DFT results

Task: estimate the AMSET (on r2SCAN's bands) result for CaCdC₂N₄ in R-3m (wavelength: 248, thickness: 2000, diameter: 50, bias: 3, gap: HSE06, bands: semilocal).
Answer: electron mobility (μ_e) in the PD 20.0 cm² V⁻¹ s⁻¹ and photodiode hole mobility μ_h 8.3 cm² V⁻¹ s⁻¹